Task: estimate the r²SCAN result for FeNaAs [P4/nmm].
Answer: heat capacity Cv at 50 K 18.9 J/(mol K), heat capacity Cv at 100 K 47.1 J/(mol K), heat capacity Cv at 200 K 65.7 J/(mol K), heat capacity Cv at 298 K 70.5 J/(mol K), heat capacity Cv at 600 K 73.8 J/(mol K) and heat capacity Cv at 1000 K 74.4 J/(mol K)